Calculated properties

When Ta8B3P [P422] is calculated with PET-MAD-S 1.6 (machine-learned potential), the cell volume V (Z = 1) is 168.1 Å³.
When Be3P2 [Ia-3] is calculated with r²SCANh, the unit-cell volume (Z = 16) is 1058 Å³.
We ran HSE06+D3 on Mg4CdTe5 [I-4m2] and found that its unit-cell volume (20 atoms) is 646.2 Å³.
When MgPb2S2Se [I4/mmm, tetragonal] is calculated with r2SCAN, the cell volume V (12 atoms) is 298.7 Å³.
When AlP (aluminum phosphide) [C2/m, monoclinic] is calculated with PBEsol, the unit-cell volume (8 atoms) is 168.2 Å³ and the volume per atom is 21.02 Å³.
We ran r2SCAN on Sc5Ge2Te2 [Cmce] and found that its conventional cell volume (Z = 4) is 790.6 Å³.
We ran MACE-MPA-0 (machine-learned potential) on GeNi6Si2 [P-62m, hexagonal] and found that its unit cell volume is 101.8 Å³ and its number of atoms in the cell is 9.
When FeO6Sr2Ta [Fm-3m, cubic] is calculated with PBEsol, the volume of the unit cell (40 atoms) is 498.4 Å³ and the volume per atom is 12.46 Å³.